First-principles data

crystal	space group	functional	distance to the next valence band [eV]
Y₂GeNbN₅	Cmc2₁, no. 36	r2SCAN	0.08
C₁₄H₁₆O₅	P-1, no. 2	r2SCAN+rVV10	0.06
Na6WN4	P63mc	r2SCAN	0.00
BaPb3Te4	Cmmm	r2SCAN+rVV10	0.04
RbSrAlF₆	Imma, no. 74	r2SCAN	0.00
ordered Mg₀.₅Cd₀.₅InCl₃	P4mm, no. 99	r2SCAN+rVV10	0.00
BaGa₂GeO₆	C2/c, no. 15	r2SCAN	0.00
C₁₂H₁₈S₆	R-3, no. 148	r2SCAN+rVV10	0.00
LiNd₅Se₈	I-4, no. 82	r2SCAN+rVV10	0.00
C20H32Cl9In3P4	P1	r2SCAN+rVV10	0.05
ordered Hg₀.₂₅Zn₀.₇₅CO₃	R32, no. 155	r2SCAN	0.12
SrLaSbTe	R3m	r2SCAN+rVV10	0.00
Ca₃Ce₂HfP₆	C2/m, no. 12	r2SCAN	0.00
C10H8BrN3O2	P-1	r2SCAN+rVV10	0.00
LiDySe₂	R-3m, no. 166	r2SCAN	0.02
RaSi₆N₈	Imm2, no. 44	r2SCAN	0.41